DFT results

We ran DFT-HSE06 on ZnN6 (C2) (at 4 GPa) and found that its calculated smallest direct gap is 4.205 eV and its median energy of optical transitions is 7.121 eV.
When MnHf(SO4)3 (R3c) is calculated with DFT-HSE06, the calculated direct band gap is 5.53 eV and the calculated fundamental gap including spin–orbit effects is 5.47 eV.
When CoNiSi4 (P4/mmm) is calculated with DFT-r2SCAN, the bulk elastic modulus is 189 GPa.
When BaBi2O4 (C2/m) is calculated with r²SCAN+rVV10, the κ_lat along the a axis at 300 K from the phonon Boltzmann equation in r2SCAN is 0.93 W/(m K), the lattice thermal conductivity along the b axis at 300 K (BTE, r2SCAN) is 5.04 W/(m K), the r2SCAN BTE lattice thermal conductivity along c at 300 K is 1.31 W/(m K), the thermal-conductivity-weighted median phonon mean free path at 300 K from r2SCAN BTE calculations is 10.2 nm, the r2SCAN-BTE orientationally averaged lattice thermal conductivity at 300 K in the isotopically pure limit is 2.43 W/(m K) and the four-phonon contribution to the total scattering rate of heat-carrying phonons at 300 K (BTE, r2SCAN) is 8.8 %.